Simulation summary

Within PBEsol, Co substituting for Ni in intermetallic V<sub>7</sub>Ni (Im-3m) (1 of 4 replaced) is found to have a density of states within about 0.4 eV of the Fermi level of 1.319 states/eV per atom.
Within PBEsol, a neutral vacancy on the Au sublattice (site 4 of 5) in intermetallic Pd<sub>3</sub>Au<sub>12</sub>In (P4/mmm) (32-atom supercell) is found to have a density of states within about 0.4 eV of the Fermi level of 0.345 states/eV per atom.
Within LDA, Ga6N2P3As (P3m1) is found to have a density of states within about 0.4 eV of the Fermi level of 0.066 states/eV per atom.
Pt substituting for Ni in iridium nickel antimonide IrNi<sub>2</sub>Sb<sub>6</sub> (P-31m) (1 of 6 replaced) was studied in HISS, where its density of states within about 0.4 eV of the Fermi level equals 0.227 states/eV per atom.